La2NiAu3Al4 [P-4m2] by DFT (r2SCAN) -> Au 5d orbital occupancy per atom 9.5, occupied Au 5d band center relative to the Fermi level -5.53 eV, Al 3p orbital occupancy per atom 2.3, occupied Al 3p band center relative to the Fermi level -2.89 eV
Ba2TeS [R3m] by r2SCAN+rVV10 -> E_above_hull 93 meV atom⁻¹, cohesion energy 4.70 eV per atom, volumetric mass density 4.80 g/cm^3, ΔEf with SOC -2.186 eV per atom
thortveitite (Sc2Si2O7) [C2/m] by DFT (r2SCAN) -> effective mass of holes at 31° to the a-axis 1.9 mₑ, hole effective mass along b 7.8 mₑ, hole effective mass at 31 degrees from the direction perpendicular to the ab plane 8.0 mₑ
Hf2ZrCo2Si3 [Cmcm] by DFT (r2SCAN) -> atomic volume 15 Å^3/atom
L12 PdCu3, Zr incorporated on the Pd sublattice, on 1 of 8 sublattice sites by hybrid DFT (HSE06) -> density of states within about 0.4 eV of the Fermi energy 0.267 states/eV per atom
pyrite-type MgSe2, Cl incorporated on the Se sublattice by r2SCAN with HSE06 band edges (remark: further charges may be stable) -> no. of unpaired e⁻ (charge 0) 1, no. of unpaired e⁻ (charge -1) 0.00
Zr2Fe2Ir2GaAl [P-4m2] by DFT (r2SCAN) -> plasma frequency 2.84 eV, rms Fermi velocity ⟨v_F²⟩^(1/2) 3.67 ×10⁵ m/s, λ × ρ0 24.4 ×10⁻¹⁶ Ω m², minimum plasma frequency 2.63 eV, largest principal plasma frequency 3.22 eV, best-axis ρλ 18.9 ×10⁻¹⁶ Ω m²
P63/mmc Zr (10-10) on P4/nmm WO3 (001) by r2SCAN+rVV10 -> minimum interfacial distance 2.09 Å, interface dipole potential -2.13 eV
CsLiPuBr6 [P-31c] by r2SCAN+rVV10 -> electron effective mass 24.00 mₑ
LaAg2Al5 [Immm] by DFT (r2SCAN) -> Re(ε) at 633 nm 1.0, imaginary relative permittivity (2nk) at 633 nm 34
HgMn2Te4 [Fd-3m], (111)-oriented surface by DFT (r2SCAN) -> surface energy 0.4 J/m^2
Rb2(OH)Br [P21/m] by r2SCAN+rVV10 -> band gap pressure coefficient 141 meV/GPa, calculated V(dE_g/dV) -2.55 eV, calculated volume deformation potential of the minimum direct band gap -2.57 eV, bulk modulus of elasticity 18.1 GPa
Y3MgSc3Se8 [R-3m] by DFT (r2SCAN) -> CIE L* 34, CIELAB a* 17, CIELAB b* -18, C*ab 25
rhombohedral Al4C3 [R-3m], interstitial Al, in the growth that favours it most by r2SCAN with HSE06 band edges (remark: further charges may be stable) -> formation energy for EF in the middle of the band gap 3.15 eV
La2RhPtZn4 [Amm2] by DFT (r2SCAN) -> Re(ε) at 633 nm 3.1, imaginary relative permittivity (2nk) at 633 nm 17
InIrS [Pmn21] by DFT (r2SCAN) -> C11 189 GPa, C12 59.8 GPa, C13 87.6 GPa, C22 187 GPa, C23 87.1 GPa, C33 206 GPa
CaLa5Y6 [C2/m], (001) surface, ending in 3 Y over 3 La and, on the other side, ending in CaLa2 over 3 Y by DFT (r2SCAN) -> surface energy averaged over both terminations 0.93 J/m^2, azimuthally averaged mean surface stress (tensile > 0) 0.5 N/m
YCuAsO [P4/nmm] by DFT (r2SCAN) -> smallest eigenvalue of the plasma frequency tensor 1.48 eV, principal plasma energy ratio ħω_p,mid/ħω_p,max 1, flat-surface solar absorptance 57 %, plasmonic figure of merit −ε′/ε″ at 555 nm 0.00, R(555 nm) 21 %
Sn2OF2 [P42/nmc] by DFT (r2SCAN) -> Vzz at the F nucleus 4.44 ×10²¹ V/m², F quadrupolar asymmetry parameter ηQ 0.27
LiSrBS3 [Pnma], electron carriers by HSE06 + SOC -> maximum S²σ/τ at room temperature 4.7 ×10¹⁰ W/(m K² s), maximum S²σ/τ at 900 K 23 ×10¹⁰ W/(m K² s)
CuSeO4 [C2/c] by DFT (r2SCAN) -> phonon free energy Fph(50 K) 73 meV atom⁻¹, phonon free energy Fph(100 K) 71 meV atom⁻¹, phonon free energy Fph(200 K) 61 meV atom⁻¹, phonon free energy Fph(298 K) 43 meV atom⁻¹, phonon free energy Fph(600 K) -45 meV atom⁻¹, phonon free energy Fph(1000 K) -216 meV atom⁻¹
GeBO2 [C2] by AFQMC on cohesion (against r2SCAN) -> auxiliary-field quantum Monte Carlo correction to the cohesive energy -0.08 eV per atom
C14 CrBe2 by DFT (r2SCAN) -> Cr root mean square displacement (1D RMSD) at 0 K 0.038 Å, Be root mean square displacement (1D RMSD) at 0 K 0.060 Å
BaUO4 [Pbcm] by DFT (r2SCAN) -> volumetric mass density 7.49 g/cm^3, energy relative to competing phases -70 meV atom⁻¹, cohesion energy 6.59 eV per atom; vs measured: density = 7.56 g/cm³ (orthorhombic, 298 K)
Sc3Ru [Immm] by DFT (r2SCAN) -> orbital-resolved DOS at EF for Sc 3d (eV⁻¹ per Sc atom) 0.86, orbital-resolved DOS at EF for Ru 4d (eV⁻¹ per Ru atom) 0.18
NaTmBr4 [P2/m] by r2SCAN+rVV10 shifted to the HSE06 gap (remark: 4f levels left out) -> direct absorption edge (α = 1 μm⁻¹) 5.26 eV, calculated absorption onset relative to the band gap 0.72 eV, direct absorption edge (α = 10 μm⁻¹) 5.83 eV, α_dir(589 nm) 0.00 per μm, ideal PCE at 0.5 μm absorber thickness (direct transitions only) 0.0 %
Hf2ZrSe4Te2 [P3m1], at 3 GPa by r2SCAN+rVV10 -> cell parameter a 3.763 Å, c-axis length 18.45 Å, volumetric mass density 7.480 g/cm^3, average nearest-neighbor distance 2.700 Å, shortest Te–neighbor distance in the first coordination shell 2.856 Å, longest Te–X distance (X = first-shell neighbor) 2.878 Å
amorphous C51Si31N18 at 2.903 g/cm³ by r2SCAN+rVV10 (remark: a learned potential made the glass) -> 300 K min. thermal conductivity (Cahill-Pohl) 1.7 W/(m K), high-temperature minimum thermal conductivity (Cahill model) 2.9 W/(m K), longitudinal speed of sound 11.1 km s⁻¹, shear wave velocity 6.50 km s⁻¹
Mg2GaCr3S8 [R-3m] by hybrid DFT (HSE06) -> calculated energy band gap 2.4 eV
BaIr2Sn2 [P4/nmm] by DFT (PBEsol) -> elastic stiffness constant C33 153.9 GPa, elastic stiffness constant C44 38.08 GPa, Poisson's ratio (Hill) 0.358, polycrystalline longitudinal sound velocity 3.732 km s⁻¹, isotropic aggregate VS 1.754 km s⁻¹, Debye characteristic temperature from elastic data 207.5 K
zircon-type BiVO4, Si incorporated on the vanadium sublattice by r2SCAN with HSE06 band edges (remark: further charges may be stable) -> 300 K emission peak width (FWHM) for capture of a CBM electron by the 0 charge state 0.73 eV
YZrCo2Al [Imm2] by DFT (r2SCAN) -> G 43.8 GPa, Young's modulus 116 GPa, negative ratio of transverse to axial strain 0.32, volumetric mass density 6.21 g/cm^3, bulk modulus of elasticity 107 GPa, Ranganathan–Ostoja-Starzewski anisotropy index 0.57